Calculated properties

| formula | symmetry | functional | result |
|---|---|---|---|
| Ga3 In1 O6 | Cm, no. 8 | vdW-DF2 | unit cell volume 261.9 Å³; number of atoms in the cell 20; volume per atom 13.09 Å³ |
| C4 Cr3 Tc2 | P63/mmc, no. 194 | r2SCAN | unit cell volume (18 atoms) 166.5 Å³ |